First-principles data

formula, space group, method, result
Li3As, P6_3/mmc, revPBE+D3(BJ), volume of the conventional unit cell 112.2 Å³; number of atoms in the cell 8
Rb2Te, P6_3/mmc, DFT-LDA, unit cell volume 229.2 Å³; number of atoms in the cell 6
Ir3Sn, I4/mmm, r²SCAN, volume of the unit cell 247.0 Å³; number of formula units Z 4
BiAuOSe, Cmme, GGA-PBEsol, unit cell volume (Z = 4) 306.0 Å³
Na3Sr3AsSb2, P-62m, PET-OMat-S (machine-learned potential), unit-cell volume (Z = 1) 278.6 Å³; volume per atom 30.96 Å³
KClO4, Cmcm, r²SCAN, unit cell volume (Z = 4) 414.5 Å³
Bi3AsTe6, R3m, rev-vdW-DF2, "volume of the conventional unit cell (hexagonal axes, Z = 3) 992.1 Å³"
Cd2STe, R3m, SevenNet-l3i5 (machine-learned potential), unit-cell volume (hexagonal axes) 372.2 Å³; number of formula units Z 3; volume per atom 31.02 Å³
C16H12Br2N4Zn, P-1, r2SCAN+rVV10, conventional cell volume 794.5 Å³; number of formula units Z 2
Mg2PbSbBr3, P4/mmm, DFT-LDA, volume of the unit cell 198.1 Å³; number of formula units Z 1
B7P2N3Sb2, R3m, GGA-PBEsol, "conventional cell volume (hexagonal axes, Z = 3) 447.1 Å³"
MgV2O4, P1, r2SCAN+U, cell volume V (56 atoms) 596.4 Å³; volume per atom 10.65 Å³
GeSi11, C2, PET-OMAD-S (machine-learned potential), unit cell volume 485.4 Å³; number of atoms in the cell 24; volume per atom 20.23 Å³
TaGeSb, P4/nmm, TM, unit cell volume (Z = 2) 111.5 Å³
HoYSc2O6, Amm2, optB86b-vdW, cell volume V 236.4 Å³; number of formula units Z 2
ordered Mg0.75Zn0.25O, Imm2, HSE, cell volume 177.4 Å³; number of atoms in the cell 16